Computed values

compound & symmetry & theory & result \\
\hline
La3YO6 & R-3 & r2SCAN & unit cell volume (hexagonal axes) 1051 Å³; number of formula units Z 6 \\
GeHf$_4$C$_4$Sn & I$\bar{4}$ & PBEsol & unit cell volume 347.7 Å³; number of formula units Z 2 \\
beta-B2O3 & Cmc21 & PBEsol+D3(BJ) & unit cell volume 147.9 Å³; number of atoms in the cell 20 \\
La$_2$VAsO$_8$ & I$\bar{4}$m2 & PBEsol & unit cell volume 357.7 Å³; number of atoms in the cell 24; volume per atom 14.90 Å³ \\
AgAlCr$_4$Se$_8$ (silver aluminum chromium selenide) & F$\bar{4}$3m & r2SCAN & unit cell volume (56 atoms) 1204 Å³ \\
ZrS$_2$ (zirconium disulfide) & C2/m & PET-OMAD-S (machine-learned potential) & unit cell volume (18 atoms) 397.2 Å³ \\
ordered ZrSe$_{0.5}$S$_{1.5}$ & Pm & rVV10 & unit cell volume (6 atoms) 143.3 Å³ \\
Nb-Cr-Co compound NbCrCo$_2$ & Cmcm & r2SCAN & unit cell volume 211.4 Å³; number of atoms in the cell 16; volume per atom 13.21 Å³ \\
La$_4$PdO$_7$ (lanthanum palladium oxide) & C2/m & r2SCAN+rVV10 & unit cell volume (24 atoms) 366.7 Å³ \\
V-Cu-Be compound VCuBe$_4$ & F$\bar{4}$3m & r2SCAN & unit cell volume (Z = 4) 231.8 Å³; volume per atom 9.660 Å³ \\
Mn-Cr compound Mn$_8$Cr & I4/mmm & PBEsol & unit cell volume (Z = 2) 190.0 Å³ \\
Ag2BeS4Si & #1 & r2SCAN & unit cell volume 460.9 Å³; number of atoms in the cell 24; volume per atom 19.21 Å³ \\